TaFeRu2 in P4/mmm
functional: r2SCAN meta-GGA
magnitude of the Fe spin magnetic moment with spin-orbit coupling: 3.46 Bohr magnetons
magnitude of the Ru spin magnetic moment with spin-orbit coupling: 0.61 Bohr magnetons

LiCeHf2N4 in Cmcm
functional: r2SCAN meta-GGA
magnitude of the Ce spin magnetic moment with spin-orbit coupling: 0.68 Bohr magnetons
net spin moment with SOC: 0.74 μB per formula unit

RbSr2IrO5 in Immm
functional: r2SCAN meta-GGA
magnitude of the Ir spin magnetic moment with spin-orbit coupling: 0.70 Bohr magnetons

FrTiVF6 in Imma
functional: r²SCAN+U
magnitude of the Ti spin magnetic moment with spin-orbit coupling: 0.75 Bohr magnetons
magnitude of the V spin magnetic moment with spin-orbit coupling: 2.24 Bohr magnetons
net spin moment with SOC: 4.00 μB per formula unit

Tl3Ac2UTe6 in C2/m
functional: r²SCAN+rVV10
magnitude of the U spin magnetic moment with spin-orbit coupling: 2.65 Bohr magnetons

Ba3Fe2PtO9 in C2/m
functional: r2SCAN meta-GGA
magnitude of the Pt spin magnetic moment with spin-orbit coupling: 0.22 Bohr magnetons

LiScNpS4 in Imma
functional: r2SCAN meta-GGA
magnitude of the Np spin magnetic moment with spin-orbit coupling: 2.78 Bohr magnetons

BaEuH2I2 in P4mm
functional: r²SCAN+rVV10
magnitude of the Eu spin magnetic moment with spin-orbit coupling: 6.76 Bohr magnetons

NaCu2UCl8 in P-1
functional: r²SCAN+U
magnitude of the Cu spin magnetic moment with spin-orbit coupling: 0.36 Bohr magnetons
magnitude of the U spin magnetic moment with spin-orbit coupling: 1.75 Bohr magnetons

Bi2NiCoO6 in P21/c
functional: r²SCAN+U
magnitude of the Ni spin magnetic moment with spin-orbit coupling: 1.63 Bohr magnetons
net spin moment with SOC: 1.39 μB per formula unit

Ba2YSb2 in Ibam
functional: r²SCAN+rVV10
magnitude of the Y spin magnetic moment with spin-orbit coupling: 0.29 Bohr magnetons

RbPu3Br8 in Pm-3m
functional: r²SCAN+rVV10
magnitude of the Pu spin magnetic moment with spin-orbit coupling: 5.27 Bohr magnetons
net spin moment with SOC: 16.61 μB per formula unit

Cu2CdTe3O8Cl2 in P2/c
functional: r²SCAN+rVV10
magnitude of the Cu spin magnetic moment with spin-orbit coupling: 0.66 Bohr magnetons

ScZrAu2 in P4/mmm
functional: r2SCAN meta-GGA
magnitude of the Zr spin magnetic moment with spin-orbit coupling: 0.21 Bohr magnetons

Fr2AgCmCl6 in Fm-3m
functional: r²SCAN+rVV10
absolute local spin moment on curium including SOC: 6.47 Bohr magnetons
net spin moment with SOC: 6.83 μB per formula unit

CsOsWO6 in Imma
functional: r2SCAN meta-GGA
magnitude of the Os spin magnetic moment with spin-orbit coupling: 1.08 Bohr magnetons
net spin moment with SOC: 0.07 μB per formula unit